DFT results

Calculations on VRh4Ge2 in R-3m with r2SCAN yield a Rh–Ge nearest-neighbor distance of 2.48 Å and a V–Rh nearest-neighbor distance of 2.53 Å.
With r2SCAN, we obtain for TiRhAs in P-62m a Rh–As nearest-neighbor distance of 2.43 Å and a Ti–As nearest-neighbor distance of 2.66 Å.
Calculations on Ba5RhAu2 in Pbam with r2SCAN yield a Ba–Rh nearest-neighbor distance of 3.01 Å and a Ba–Au nearest-neighbor distance of 3.36 Å.
Calculations on Sc4NiAl in F-43m with r2SCAN yield a Sc–Ni nearest-neighbor distance of 2.60 Å, a closest Al–Al contact distance of 2.83 Å and a Sc–Al nearest-neighbor distance of 3.00 Å.
Calculations on Hf2CS MAX phase with r2SCAN yield a Hf–C nearest-neighbor distance of 2.29 Å and a Hf–S nearest-neighbor distance of 2.66 Å.
With r2SCAN, we obtain for Ni2Al2Si in P-3m1 a Ni–Si nearest-neighbor distance of 2.36 Å and a Ni–Al nearest-neighbor distance of 2.44 Å.
Calculations on Pd2Pt4Ag in C2/m with r2SCAN yield a closest Pt–Pt contact distance of 2.73 Å and a Pd–Ag nearest-neighbor distance of 2.77 Å.
Calculations on MnPt5 in Cmmm with r2SCAN yield a Mn–Pt nearest-neighbor distance of 2.73 Å and a closest Pt–Pt contact distance of 2.73 Å.
Calculations on Mg2Pd2In3 in C2/m with r2SCAN yield a Pd–In nearest-neighbor distance of 2.68 Å and a Mg–Pd nearest-neighbor distance of 2.80 Å.
Calculations on IrVSe4 in Cm with r2SCAN+rVV10 yield a V–Se nearest-neighbor distance of 2.33 Å and an Ir–Se nearest-neighbor distance of 2.47 Å.
With r2SCAN+rVV10, we obtain for CHF2KO4S2 in P21/c a H–C nearest-neighbor distance of 1.08 Å, a S–O nearest-neighbor distance of 1.43 Å, a S–F nearest-neighbor distance of 1.60 Å and a K–F nearest-neighbor distance of 2.71 Å.
With r2SCAN+rVV10, we obtain for Ba6P2NF3 in C2/m a Ba–F nearest-neighbor distance of 2.71 Å, a Ba–N nearest-neighbor distance of 2.78 Å and a Ba–P nearest-neighbor distance of 3.13 Å.
With r2SCAN+U, we obtain for Sr12Zn2Co6O25 in C2/m a Co–O nearest-neighbor distance of 1.85 Å, a Zn–O nearest-neighbor distance of 1.94 Å and a Sr–O nearest-neighbor distance of 2.43 Å.
With r2SCAN, we obtain for TiRhBi in F-43m a Rh–Bi nearest-neighbor distance of 2.70 Å and a Ti–Rh nearest-neighbor distance of 2.70 Å.
With r2SCAN, we obtain for TaW in Cmme a closest W–W contact distance of 2.70 Å and a Ta–W nearest-neighbor distance of 2.78 Å.
Calculations on SrPt3In3 in P63/m with r2SCAN yield a Pt–In nearest-neighbor distance of 2.67 Å and a Sr–Pt nearest-neighbor distance of 3.15 Å.
Calculations on Y3InO in P63/mmc with r2SCAN yield an Y–O nearest-neighbor distance of 2.41 Å and an Y–In nearest-neighbor distance of 3.39 Å.
With r2SCAN, we obtain for Nd2ScSi2 in P4/mbm a closest Si–Si contact distance of 2.46 Å, a Sc–Si nearest-neighbor distance of 2.96 Å and a Nd–Si nearest-neighbor distance of 3.08 Å.
With r2SCAN, we obtain for KGaAs2O7 in P-1 an As–O nearest-neighbor distance of 1.66 Å, a Ga–O nearest-neighbor distance of 1.94 Å and a K–O nearest-neighbor distance of 2.75 Å.
With r2SCAN, we obtain for SrNiP in P63/mmc a Ni–P nearest-neighbor distance of 2.25 Å and a Sr–Ni nearest-neighbor distance of 3.19 Å.
With r2SCAN, we obtain for MgAl4 in Immm a closest Al–Al contact distance of 2.81 Å and a closest Mg–Mg contact distance of 2.89 Å.
With r2SCAN, we obtain for Ta2NbRu in P4/mmm a Ta–Nb nearest-neighbor distance of 2.79 Å and a Ta–Ru nearest-neighbor distance of 2.79 Å.
With r2SCAN, we obtain for SrLa2Ir9 in R-3m a closest Ir–Ir contact distance of 2.58 Å, a La–Ir nearest-neighbor distance of 3.12 Å and a Sr–Ir nearest-neighbor distance of 3.12 Å.
Calculations on C12H12Br2CdN2O2 in P-1 with r2SCAN+rVV10 yield a H–C nearest-neighbor distance of 1.08 Å, a N–C nearest-neighbor distance of 1.29 Å, a C–O nearest-neighbor distance of 1.35 Å, a closest C–C contact distance of 1.38 Å, a N–Cd nearest-neighbor distance of 2.49 Å and a Cd–Br nearest-neighbor distance of 2.72 Å.
With r2SCAN, we obtain for Cs2Rb4Au2O in I4/mmm a Rb–O nearest-neighbor distance of 2.67 Å, a Cs–O nearest-neighbor distance of 2.76 Å and a Cs–Au nearest-neighbor distance of 4.00 Å.
With r2SCAN+U+rVV10, we obtain for Ag2Mn3Br8 in R-3m a Mn–Br nearest-neighbor distance of 2.69 Å and an Ag–Br nearest-neighbor distance of 2.89 Å.
With r2SCAN+U, we obtain for Ni2Co(PO4)2 in P21 a P–O nearest-neighbor distance of 1.53 Å, a Ni–O nearest-neighbor distance of 2.01 Å and a Co–O nearest-neighbor distance of 2.02 Å.
Calculations on K2P2S6 in Immm with r2SCAN+rVV10 yield a P–S nearest-neighbor distance of 1.97 Å and a K–S nearest-neighbor distance of 3.39 Å.
Calculations on NbV2Ga2 in C2/m with r2SCAN yield a V–Ga nearest-neighbor distance of 2.64 Å, a closest V–V contact distance of 2.64 Å and a Nb–V nearest-neighbor distance of 2.65 Å.
Calculations on Sr4InS5 in I4 with r2SCAN+rVV10 yield an In–S nearest-neighbor distance of 2.82 Å and a Sr–S nearest-neighbor distance of 2.96 Å.
Calculations on Sr2Y2Bi2P in I4/mmm with r2SCAN+rVV10 yield an Y–P nearest-neighbor distance of 2.62 Å, a Sr–P nearest-neighbor distance of 2.98 Å and a Sr–Bi nearest-neighbor distance of 3.39 Å.
Calculations on MgHf2Zr3N6 in C2/m with r2SCAN yield a Mg–N nearest-neighbor distance of 2.21 Å, a Hf–N nearest-neighbor distance of 2.23 Å and a Zr–N nearest-neighbor distance of 2.27 Å.